DFT results

r2SCAN+rVV10 predicts that Si0.44Al0.33Ca0.23O0.64N0.64 glass (remark: a learned potential made the glass; this method failed its lab check; its conductivities tend to be low) has a Allen-Feldman thermal conductivity at 300 K of 1.09 W/(m K) and a thermal diffusivity at 300 K of 0.506 mm²/s.
r²SCAN predicts that CaHfGe2 (No. 59) has a net magnetic moment of 0.00 μB/atom.
r2SCAN+rVV10 shifted to the HSE06 gap gives RbTl2TaSe4 (No. 121) a refractive index at long wavelengths of 2.51, an electronic permittivity of 6.32, a refractive index at 589 nm of 2.74, a birefringence at long wavelengths of 0.218, a birefringence at 589 nm of 0.285 and a Abbe number of 8.2.
r²SCAN gives Mg2Cu3Ge (No. 194) a bulk modulus of 104 GPa.
r2SCAN+rVV10 predicts that P63/mmc V2AlC(0001) on P63/mmc MoTe2(0001) has a shortest distance across of 2.61 Å and an interface dipole of 0.502 eV.
r2SCAN with HSE06 band edges gives Mg on Al's site in AlTaO4 (I41md) (in the growth that favours it most) (remark: further charges may be stable) a formation energy with Fermi level in mid gap of 0.30 eV.
r²SCAN gives Ba3La2O6 (No. 164) a density of 6.13 g/cm³ and an energy above competing phases of 12 meV/atom.
r2SCAN+rVV10 gives P4/mmm TaRu(111) on C2/m Sc2Si2O7(010) a shortest distance across of 1.98 Å and an interface dipole of 0.95 eV.
r²SCAN predicts that ZrPt2Zn (Pmmn) has a states at Fermi level with spin-orbit coupling of 0.33 per eV per atom and a cohesive energy with spin-orbit coupling of 5.29 eV/atom.
r2SCAN+rVV10 and r2SCAN predicts that Rb2Te5 (No. 12) has a mean longitudinal polar phonon of 14 meV.
r²SCAN predicts that Ba2SrTeO6 (No. 12) (at 300 K) has a median free path (heat carriers) of 1.7 nm, a median speed (heat carriers) of 1.9 km/s and a median lifetime (heat carriers) of 1.0 ps.
HSEsol+SOC predicts that the (010) surface of KHg2AlS4 (I222) (11.2 Å film) has a surface ionization energy of 6.89 eV.